formula & symmetry & functional & remark & result \\
\hline
C & Fd-3m, no. 227 & vdW-DF-cx & - & volume of the conventional unit cell (8 atoms) 45.28 Å³ \\
TmPO4 & I4_1/amd, no. 141 & r2SCAN+D4 & - & volume of the conventional unit cell (Z = 4) 273.1 Å³ \\
HfMn5O6 & P-6, no. 174 & HSE06 & not the ground state & volume of the conventional unit cell (Z = 1) 144.3 Å³ \\
Sr2Ca4P3At3 & C2/m, no. 12 & r2SCAN & - & volume of the conventional unit cell 784.9 Å³; number of formula units Z 2 \\
V2W3O14 & Pmmn, no. 59 & r2SCAN+U & - & volume of the conventional unit cell 505.8 Å³; number of formula units Z 2 \\
LaCu2 & P6/mmm, no. 191 & PBE & - & volume of the conventional unit cell (3 atoms) 62.85 Å³ \\
AgIn8GaAl6O24 & P3m1, no. 156 & r2SCANh & - & volume of the conventional unit cell (40 atoms) 444.8 Å³; volume per atom 11.12 Å³ \\
CsBa2Ta3O10 & Amm2, no. 38 & r2SCAN & - & volume of the conventional unit cell 471.7 Å³; number of atoms in the cell 32 \\
ZnInGaO4 & R3m & SevenNet-l3i5+D3(BJ) (machine-learned potential) & - & volume of the conventional unit cell (hexagonal axes, 21 atoms) 250.8 Å³ \\
RbAgZnS2 & C2/c, no. 15 & r2SCAN & - & volume of the conventional unit cell 479.7 Å³; number of formula units Z 4 \\
Sn2GeSi2 & C2/m, no. 12 & PBEsol & - & volume of the conventional unit cell 516.2 Å³; number of atoms in the cell 20; volume per atom 25.81 Å³ \\
Ag2YInTe4 & I-4, no. 82 & revPBE & - & volume of the conventional unit cell (Z = 2) 597.4 Å³; volume per atom 37.34 Å³ \\
B2NSb & P3m1, no. 156 & PBEsol & - & volume of the conventional unit cell 46.82 Å³; number of formula units Z 1 \\
InPS3Se & P1, no. 1 & HSE06 & - & volume of the conventional unit cell 157.2 Å³; number of atoms in the cell 6; volume per atom 26.19 Å³ \\
Ni3S & Cmcm, no. 63 & BEEF-vdW & - & volume of the conventional unit cell (Z = 4) 194.0 Å³ \\
K2PdH6 & Fm-3m, no. 225 & r2SCAN & - & volume of the conventional unit cell (Z = 4) 537.8 Å³ \\
Y5LiIn4 & P4/mmm, no. 123 & CHGNet 0.3.0 (machine-learned potential) & doubtful: it relaxed to a cell whose proportions differ from the given one's by over 8% & volume of the conventional unit cell (Z = 1) 264.7 Å³ \\
Lu3ScAg4 & Im-3m, no. 229 & PET-MAD-S 1.6 (machine-learned potential) & - & volume of the conventional unit cell (16 atoms) 343.9 Å³ \\
Ba2Se3 & P-1, no. 2 & r2SCAN & - & volume of the conventional unit cell (5 atoms) 171.5 Å³; volume per atom 34.31 Å³ \\
ZrOF2 & P4/mmm, no. 123 & r2SCAN+rVV10 & - & volume of the conventional unit cell (Z = 1) 69.24 Å³ \\
HfCoSi & F-43m, no. 216 & WC & - & volume of the conventional unit cell 189.2 Å³; number of formula units Z 4; volume per atom 15.77 Å³ \\
Dy6SbO12 & R-3 & r2SCAN & - & volume of the conventional unit cell (hexagonal axes, Z = 3) 769.5 Å³ \\
Pb5Ge6C & Pm, no. 6 & HSE06 & - & volume of the conventional unit cell (Z = 1) 302.1 Å³ \\
MgCd4S5 & R3m, no. 160 & MACE-MPA-0 (machine-learned potential) & - & volume of the conventional unit cell (hexagonal axes) 769.5 Å³; number of formula units Z 3 \\
Ba3CaFeRuO9 & P3m1 & PBEsol & doubtful & volume of the conventional unit cell 197.4 Å³; number of atoms in the cell 15 \\
AgHgS & C2/m & r2SCAN & - & volume of the conventional unit cell 290.8 Å³; number of formula units Z 4 \\
Hg4MgSe4Te & Imm2 & PBEsol & - & volume of the conventional unit cell 590.3 Å³; number of formula units Z 2 \\
Ti2Hf2O7 & C2/m, no. 12 & MACE-MPA-0 (machine-learned potential) & - & volume of the conventional unit cell (Z = 2) 307.7 Å³ \\
SnGeSi4 & P3m1, no. 156 & PET-MAD-S 1.6 (machine-learned potential) & - & volume of the conventional unit cell 273.9 Å³; number of formula units Z 2 \\
Ca2CuGa3Al4 & P-4m2, no. 115 & r2SCAN & - & volume of the conventional unit cell 192.0 Å³; number of atoms in the cell 10 \\
GeO2 & I4_1/amd, no. 141 & r2SCAN & - & volume of the conventional unit cell (Z = 4) 124.1 Å³ \\
MoSeTe & P-3m1, no. 164 & PBE+D3(BJ) & - & volume of the conventional unit cell (Z = 2) 131.3 Å³ \\